Simulation summary

[DFT (r2SCAN)] Nb4MoGe3 (I4/mcm): resistivity × MFP, worst axis = 21.6 ×10⁻¹⁶ Ω m²
[DFT (r2SCAN)] monoclinic Al₇Au₄Y₃ (C2/m): resistivity × MFP, worst axis = 44.4 ×10⁻¹⁶ Ω m²
[DFT (r2SCAN)] orthorhombic TiV₃W₄ (Pmmm): resistivity × MFP, worst axis = 8.07 ×10⁻¹⁶ Ω m²
[DFT (r2SCAN)] tetragonal Ag₄AlCa₅ (P4/mmm): resistivity × MFP, worst axis = 18.9 ×10⁻¹⁶ Ω m²
[DFT (r2SCAN)] Sc6PtCu5 (Cmmm): resistivity × MFP, worst axis = 16.2 ×10⁻¹⁶ Ω m²
[DFT (r2SCAN)] monoclinic Pt₄Si₂Y₃ (C2/m): resistivity × MFP, worst axis = 27.6 ×10⁻¹⁶ Ω m²
[DFT (r2SCAN)] orthorhombic GeHfSi (Cmcm): resistivity × MFP, worst axis = 44.5 ×10⁻¹⁶ Ω m²
[DFT (r2SCAN)] orthorhombic Al₄CuRhY₂ (Amm2): resistivity × MFP, worst axis = 39.1 ×10⁻¹⁶ Ω m²